rhombohedral Co$_5$Al$_4$Ge (R$\bar{3}$m), gap: HSE06, wavelength: 193, period: 100, width: 30, height: 150; r²SCAN, with independent particles; n (film, λ = 193 nm): 2.75; film extinction coefficient at 193 nm: 2.20